Simulation summary

According to GGA-PBEsol, cubic NaSrIrH6 (space group F-43m, no. 216) has a softest optical mode frequency at q = 0 (negative if unstable) of 133.7 cm-1, a mean clamped-ion dielectric constant of 3.842, a zero-frequency electronic refractive index (directional average) of 1.960 and a linear birefringence (e-ray index minus o-ray index) of 0.000.

According to HSE, tetragonal ZrTiZn (space group P4/nmm, no. 129) has a softest optical mode frequency at q = 0 (negative if unstable) of 108.3 cm-1.

According to r²SCAN, monoclinic Nb2PdS4 (space group C2/m, no. 12) has a softest optical mode frequency at q = 0 (negative if unstable) of 67.88 cm-1.

According to GGA-PBEsol, BiCuSeO (space group P4/nmm) (at 12 GPa) has a softest optical mode frequency at q = 0 (negative if unstable) of 71.53 cm-1.